Simulation summary

Formula; Symmetry; lab value; Method; Result
tetragonal Pd5LuAs; P4/mmm; -; r2SCAN; "E_hull 0.0 meV per atom; cohesive energy Ec 4.71 eV/atom; density of states at the Fermi energy 0.24 per eV per atom; band value of the electronic specific heat coefficient 3.92 mJ/(mol K²); mass per unit volume 11.21 g/cc"
cubic Al2Np; Fd-3m; density = 8.189 g/cm³ (X-ray density); r2SCAN; "E_hull 0.0 meV per atom; cohesive energy Ec 4.29 eV/atom; density of states at the Fermi energy 0.56 per eV per atom; band value of the electronic specific heat coefficient 3.93 mJ/(mol K²); mass per unit volume 7.97 g/cc; E_form (SOC) -0.409 eV/atom"